DFT results

Task: estimate the r2SCAN shifted to the HSE06 gap result for In3AlP4 (P-43m).
Answer: direct optical absorption coefficient α at λ = 589 nm 2.0 per μm and ideal solar cell efficiency for a 0.5 μm thick absorber with direct absorption only 21.1 %

Task: estimate the HSE06 result for Ti2PdAg (Fm-3m).
Answer: lowest optical-branch frequency at the BZ center (negative for an imaginary mode) 85.83 cm-1

Task: estimate the r2SCAN+rVV10 result for Sr4BiNTe (Cmcm).
Answer: electron effective mass along the c axis 0.24 m0, effective electron mass in the a direction 0.25 m0 and me* along b 0.88 m0

Q: What does MVS give for RhAl3S6 (R-3)?
A: The me* is 0.76 m0.

Q: What does r2SCAN give for zirconium monogermanide (ZrGe) (Fm-3m)?
A: The modulus of elasticity in shear is 53.1 GPa, the Young's modulus (Y) is 138 GPa, the ν is 0.30, the density is 6.65 g/cm³, the bulk modulus of elasticity is 116 GPa and the universal anisotropy index A^U is 2.3.

Task: estimate the r2SCAN + spin-orbit coupling result for La3Co7B2 (C2/m).
Answer: net spin magnetization 0.24 T

Task: estimate the r2SCAN result for Fe5Te4 (C2/m).
Answer: ΔEf -0.07 eV per atom

Q: What does r2SCAN give for Nb6VAu (Cmmm)?
A: The calculated E_gap is 0.00 eV.

Task: estimate the r2SCAN result for CuAg3 (C2/m).
Answer: Cu-3d N(EF) per eV per Cu atom 0.088 and Ag-4d N(EF) per eV per Ag atom 0.040

Q: What does r2SCAN give for Mg3Pd3Zn2 (Immm)?
A: The dNN(Pd–Zn) is 2.63 Å and the dNN(Mg–Pd) is 2.71 Å.

Q: What does r2SCAN shifted to the HSE06 gap give for Zn2PCl (I-42d)?
A: The real part of the refractive index at 589 nm with the electric field perpendicular to c is 2.42 and the refractive index nc at 589 nm is 2.52.

Task: estimate the r2SCAN result for Pd14CuSb (Amm2).
Answer: spin contribution to the total magnetic moment with SOC 1.77 μB per formula unit

Q: What does LDA give for the (11-20) face of RbCdIrCl6 (P312) (13.0 Å film)?
A: The surface electron affinity χ is 5.42 eV.

Task: estimate the r2SCAN + spin-orbit coupling result for holes in cubic Pb2ScTaO6 (Fm-3m).
Answer: Seebeck coefficient at 900 K and a carrier concentration of 1e+18 cm⁻³ 811 uV/K, Seebeck coefficient at 900 K and a carrier concentration of 1e+19 cm⁻³ 613 uV/K, Seebeck coefficient at 900 K and a carrier concentration of 1e+20 cm⁻³ 417 uV/K and Seebeck coefficient at 900 K and a carrier concentration of 1e+21 cm⁻³ 236 uV/K

Q: What does r2SCAN + spin-orbit coupling give for full-Heusler TiMnRh2?
A: The net spin magnetization is 1.00 T.

Q: What does r2SCAN+rVV10 with HSE06 band edges give for a Se vacancy in Ba4SeS3 (Cmmm) (in the growth that favours it most) (remark: further charges may be stable)?
A: The energy of formation for net charge +2 with the electron chemical potential at the VBM is -4.33 eV, the energy of formation for net charge +1 with the electron chemical potential at the VBM is -2.73 eV and the energy of formation for net charge 0 with the electron chemical potential at the VBM is 0.18 eV.